According to MACE-MPA-0 (machine-learned potential), Sr$_{2}$HfZrO$_{6}$ (C2/m) has a volume of the conventional unit cell of 283.6 Å³ and a number of atoms in the cell of 20.

At the PET-MAD-S 1.6 (machine-learned potential) level, Be$_{2}$Zn$_{4}$S$_{2}$Te$_{3}$Se (C2) shows a unit cell volume (24 atoms) of 537.1 Å³.

At the rSCAN level, TiMg$_{2}$ (P6/mmm) shows a volume of the conventional unit cell (3 atoms) of 59.92 Å³.

At the PET-MAD-S 1.6 (machine-learned potential) level, BaCaTe2 (R-3m) shows a unit cell volume (hexagonal axes) of 453.4 Å³ and a number of formula units Z of 3.

At the r²SCAN level, Ag2CuAsSe4 (I-4) shows a volume of the unit cell of 389.4 Å³, a number of atoms in the cell of 16 and a volume per atom of 24.34 Å³.

At the r2SCAN+U level, Rb$_{2}$NaNpO$_{4}$ (P2/m) shows a conventional cell volume (8 atoms) of 137.4 Å³.

According to r2SCAN+rVV10, CaBiO$_{2}$Cl (P2$_{1}$/m) has a volume of the conventional unit cell of 184.1 Å³ and a number of atoms in the cell of 10.

According to r2SCAN0, Cd2Hg2SSeTe2 (Amm2) has a unit cell volume (16 atoms) of 491.0 Å³.